First-principles data

formula, space group, method, cell volume V (Z = 2) [Å³]
La8Ga2Sb, C2/m, r²SCAN, 684.4